| crystal | space group | system | method | result |
|---|---|---|---|---|
| tetragonal YLiO2 | I41/amd, No. 141 | - | r2SCAN | minimum optical phonon frequency ω_min at the Γ point (imaginary modes negative) -56.08 1/cm |
| YLuLi2Se4 | P2/m, No. 10 | - | PBEsol | minimum optical phonon frequency ω_min at the Γ point (imaginary modes negative) 60.95 1/cm; ε∞ (isotropic average) 7.200; orientationally averaged refractive index in the long-wavelength limit 2.683 |
| SiGe5Sb8 | Cc | - | PET-MAD-S 1.6 (machine-learned potential) | minimum optical phonon frequency ω_min at the Γ point (imaginary modes negative) 22.42 1/cm |
| In2ZnSe4 | P-42m, No. 111 | biaxially strained by +2% in the (001) plane | HISS | minimum optical phonon frequency ω_min at the Γ point (imaginary modes negative) 60.90 1/cm |
| Hf2SiNi4Ge4 | Immm, No. 71 | - | MACE-MPA-0 (machine-learned potential) | minimum optical phonon frequency ω_min at the Γ point (imaginary modes negative) -74.44 1/cm |
| InNi2Nb | P4/mmm, No. 123 | - | SevenNet-0 (machine-learned potential) | minimum optical phonon frequency ω_min at the Γ point (imaginary modes negative) 88.82 1/cm |
| Ag3Ca2 | Immm, No. 71 | - | PBEsol | minimum optical phonon frequency ω_min at the Γ point (imaginary modes negative) 48.51 1/cm; λe-ph 0.247; electron mean free path λ (300 K) 13.19 nm |
| GaZr2N | R-3m, No. 166 | in the Ti2GaN lattice | r2SCAN | minimum optical phonon frequency ω_min at the Γ point (imaginary modes negative) 171.1 1/cm |
| CdBaSbF | P4/nmm, No. 129 | - | SevenNet-0 (machine-learned potential) | minimum optical phonon frequency ω_min at the Γ point (imaginary modes negative) 37.80 1/cm |
| Pb2Zn2S3Se | R-3m | - | r2SCAN | minimum optical phonon frequency ω_min at the Γ point (imaginary modes negative) -114.9 1/cm |
| Bi2LuNaO6 | R3, No. 146 | - | SevenNet-0 (machine-learned potential) | minimum optical phonon frequency ω_min at the Γ point (imaginary modes negative) 93.30 1/cm |
| hexagonal WC | P-6m2 | +2.4% uniaxial strain along [0001], other dimensions held | rev-vdW-DF2 | minimum optical phonon frequency ω_min at the Γ point (imaginary modes negative) 528.8 1/cm |
| Al5P2As2Sb | R3m | - | r2SCAN | minimum optical phonon frequency ω_min at the Γ point (imaginary modes negative) 48.67 1/cm |
| Al3InAs2Sb2 | R3m, No. 160 | - | PET-OMAD-S (machine-learned potential) | minimum optical phonon frequency ω_min at the Γ point (imaginary modes negative) 35.95 1/cm |
| AlGa4BSb6 | P3m1, No. 156 | - | PET-MAD-S 1.6 (machine-learned potential) | minimum optical phonon frequency ω_min at the Γ point (imaginary modes negative) 32.30 1/cm |
| CdPt2Ba | R-3m, No. 166 | - | PBEsol | minimum optical phonon frequency ω_min at the Γ point (imaginary modes negative) 45.74 1/cm |
| PdMoHf2 | Fm-3m, No. 225 | - | LDA | minimum optical phonon frequency ω_min at the Γ point (imaginary modes negative) 151.5 1/cm |
| Sc2BAlN4 | P3m1, No. 156 | - | r2SCAN | minimum optical phonon frequency ω_min at the Γ point (imaginary modes negative) -225.4 1/cm; ε∞ (isotropic average) 5.846; orientationally averaged refractive index in the long-wavelength limit 2.418; double refraction (ne − no) -0.180 |
| NaBeAs | P-6m2 | on the lattice of NaBeP | LDA | minimum optical phonon frequency ω_min at the Γ point (imaginary modes negative) 145.8 1/cm |
| Mg3RbCs2H9 | R-3m, No. 166 | - | LC-ωPBE | minimum optical phonon frequency ω_min at the Γ point (imaginary modes negative) 58.70 1/cm |
| Cd2HgSeTe2 | Cm | - | MACE-MPA-0 (machine-learned potential) | minimum optical phonon frequency ω_min at the Γ point (imaginary modes negative) 29.69 1/cm |
| Sb2O3 | P21/c, No. 14 | ε_biax = -3.6% in the (010) plane, all other strains zero | rVV10 | minimum optical phonon frequency ω_min at the Γ point (imaginary modes negative) 32.42 1/cm |
| fct PtCo | - | uniaxial strain ∥ [110]: +1.2% | MEAM (force field) | minimum optical phonon frequency ω_min at the Γ point (imaginary modes negative) 172.4 1/cm |
| Cd2GeTe4 | I-4, No. 82 | - | r2SCAN | minimum optical phonon frequency ω_min at the Γ point (imaginary modes negative) 43.81 1/cm |
| HgZn4Se2Te3 | R3m | -1.2% uniaxial strain along [11-20] | PET-OMat-S+D3(BJ) (machine-learned potential) | minimum optical phonon frequency ω_min at the Γ point (imaginary modes negative) 16.78 1/cm |
| ZrWO4 | Pc | - | PBEsol | minimum optical phonon frequency ω_min at the Γ point (imaginary modes negative) 126.4 1/cm |
| Mg2CuN2 | C2/m | - | PBEsol | minimum optical phonon frequency ω_min at the Γ point (imaginary modes negative) 117.5 1/cm |
| TaZn4PN6 | Cm, No. 8 | in the Zn4AsPN6 lattice | MACE-MPA-0 (machine-learned potential) | minimum optical phonon frequency ω_min at the Γ point (imaginary modes negative) 105.8 1/cm |
| CuCdY | I4mm, No. 107 | - | PBEsol | minimum optical phonon frequency ω_min at the Γ point (imaginary modes negative) 118.7 1/cm; basal-plane ρe-ph at 300 K 34.65 μΩ-cm; phonon-limited electrical resistivity ρc at 300 K 48.96 μΩ-cm; λe-ph 0.795; electron mean free path λ (300 K) 3.942 nm |
| Sn2AgNi2Pd | Cmmm, No. 65 | - | HSE06 | minimum optical phonon frequency ω_min at the Γ point (imaginary modes negative) 22.21 1/cm |
| NbAlSr2O6 | Fm-3m, No. 225 | uniaxial strain ∥ [110]: +0.8% | PBEsol | minimum optical phonon frequency ω_min at the Γ point (imaginary modes negative) -55.13 1/cm; ε∞ (isotropic average) 4.639; orientationally averaged refractive index in the long-wavelength limit 2.154 |
| P2SSe2 | R-3m, No. 166 | - | MACE-MPA-0+D3(BJ) (machine-learned potential) | minimum optical phonon frequency ω_min at the Γ point (imaginary modes negative) 60.08 1/cm |